Simulation summary

r2SCAN+rVV10 gives Ba2ErCl7 (P21/c) (remark: 4f levels left out) an energy above hull of 0.0 meV/atom and a density of 4.20 g/cm³.
r²SCAN gives BaCa2Zn (I4/mmm, #139) an interband ε2 (3 eV) of 4.3 and an interband ε2 (5 eV) of 3.6.